Simulation summary

inverse spinel dicobalt titanate (Imma) by r2SCAN+U -> C11 251 GPa, C12 98.9 GPa, C13 149 GPa, C22 332 GPa, C23 137 GPa, C33 226 GPa
Cu<sub>9</sub>Co<sub>8</sub>Se<sub>16</sub> (I-42m), double counting: fixed, bands: pbesol, kelvin: 600 by PBEsol+DMFT at 600 K with a fixed double counting -> share of the density of states projected onto magnetic ions at the poorer gap edge in dynamical mean-field theory (0 if there is no gap or a wide band sets it) 0.00 %
Bi<sub>4</sub>GeS<sub>7</sub> (C2/m) by r²SCAN -> vertical energy spacing from the valence band edge to the next band below 0.91 eV
PdN<sub>6</sub>O<sub>14</sub> (P2<sub>1</sub>/c) by the study of doping limits (r2SCAN+rVV10, against HSE06's band edges) -> n-type Fermi-level pinning position below the conduction band edge 1.881 eV
Y<sub>3</sub>Zn<sub>2</sub> (P4/mbm) by r²SCAN -> occupation n_4d per Y atom 2.3, yttrium 4d band centre (filled states only, Fermi level at zero) -1.23 eV, occupation n_3d per Zn atom 9.9, zinc 3d band centre (filled states only, Fermi level at zero) -7.10 eV
ordered Ge<sub>0.5</sub>Si<sub>0.5</sub>O<sub>2</sub> (C222<sub>1</sub>) by DFT-LDA -> V/N 13.6 Å^3/atom
Sc3Mg3Rh2 (P-62m) by r²SCAN -> unscreened plasma energy of the conduction electrons 3.33 eV, smallest principal Drude plasma energy ħω_p 3.16 eV, lowest plasmon excitation energy 11.79 eV, −ε′/ε″ (633 nm) 0.40, fraction of incident sunlight absorbed by an opaque specimen 37 %, visible transmittance T<sub>vis</sub> at a film thickness of 10 nm 30 %
Ba<sub>3</sub>V<sub>2</sub>O<sub>8</sub> (0001) with a Ti<sub>2</sub>AlN (0001) overlayer by r2SCAN+rVV10 with HSE06 band edges (remark: this method failed a lab check: a barrier's change between two metals on one substrate) -> electron injection barrier 0.474 eV, hole injection barrier 4.87 eV